Calculated properties

| Formula | Symmetry | Method | Result |
|---|---|---|---|
| rhombohedral AuNiO2 | #166 | r²SCAN+U | energy above hull (E_hull) 0.0 meV per atom; total density of states (TDOS) at EF 0.55 per eV per atom; Sommerfeld constant without mass enhancement 5.20 mJ/(mol K²); mass per unit volume 10.32 g/cm³; formation energy per atom including spin-orbit coupling -0.773 eV atom⁻¹ |
| tetragonal AlRuTa | #107 | PBEsol+DMFT | Sommerfeld coefficient γ 2.937 mJ/(mol K²) |